First-principles data

1. Ga3PAs2 in Imm2: DFT-PBE unit-cell volume (Z = 2) 278.3 Å³
2. Al3GaP3As in P3m1: DFT-PBEsol cell volume V (8 atoms) 167.8 Å³
3. SnMgF6 in R-3: DFT-r2SCAN unit cell volume (hexagonal axes) 322.3 Å³, number of formula units Z 3
4. MoW3GeSi7 in Pm: DFT-r2SCAN unit cell volume 163.5 Å³, number of atoms in the cell 12
5. SnHgTl2Te4 in I-42m: PET-OMAD-S (machine-learned potential) unit cell volume 497.4 Å³, number of atoms in the cell 16
6. Al14Sr12O33 in I-4: PBE0 volume of the unit cell 1868 Å³, number of formula units Z 2
7. NiRh4Hf3 in P4/mmm: DFT-r2SCAN volume of the conventional unit cell (Z = 1) 126.8 Å³, volume per atom 15.85 Å³
8. InGa2PBi2 in I-4m2: PET-OMat-S (machine-learned potential) cell volume V 371.3 Å³, number of atoms in the cell 12
9. AgCo in R-3m: DFT-PBE cell volume (hexagonal axes, Z = 3) 87.31 Å³
10. Na2Ag3F4Br in Cm: PET-MAD-S 1.6 (machine-learned potential) unit cell volume 325.3 Å³, number of formula units Z 2, volume per atom 16.27 Å³
11. HfZrO4 in P2/c: DFT-r2SCAN unit-cell volume 170.2 Å³, number of formula units Z 2
12. Ir3W in Pm-3m: rev-vdW-DF2 conventional cell volume 58.41 Å³, number of formula units Z 1, volume per atom 14.60 Å³
13. Pb2GeSn in Pmm2: HISS unit-cell volume 273.6 Å³, number of formula units Z 2
14. MgLaGe2 in P4/mmm: DFT-HSE06 unit cell volume (4 atoms) 91.17 Å³
15. Nb7Hf2B2C9 in Cmmm: DFT-r2SCAN cell volume (Z = 2) 438.4 Å³
16. tetragonal IrV: DFT-r2SCAN volume of the unit cell (2 atoms) 27.40 Å³, volume per atom 13.70 Å³